DFT results

[r2SCAN] tetragonal YRu₂IrC (space group P4/mmm): permittivity at 633 nm (ε1) = 16, permittivity at 633 nm (ε2) = 19
[r2SCAN] orthorhombic BaCu₂Ga₃ (space group Cmcm): permittivity at 633 nm (ε1) = -0.78, permittivity at 633 nm (ε2) = 27
[r2SCAN] orthorhombic BaAg₃Al₂ (space group Cmcm): permittivity at 633 nm (ε1) = -5.2, permittivity at 633 nm (ε2) = 14
[r2SCAN] tetragonal Mg₂VNi₉ (space group P4/mmm): permittivity at 633 nm (ε1) = -15, permittivity at 633 nm (ε2) = 32
[r2SCAN] monoclinic La₄Ni₂Zn₃ (space group P2/m): permittivity at 633 nm (ε1) = -4.7, permittivity at 633 nm (ε2) = 20
[r2SCAN] BaMgAu2Sn (space group I-4m2): permittivity at 633 nm (ε1) = -7.3, permittivity at 633 nm (ε2) = 19
[r2SCAN] rhombohedral Ni₃Ir₂ (space group R3̄m): permittivity at 633 nm (ε1) = -16, permittivity at 633 nm (ε2) = 29
[r2SCAN] tetragonal NbV₅Rh₂ (space group P4̄m2): permittivity at 633 nm (ε1) = -13, permittivity at 633 nm (ε2) = 43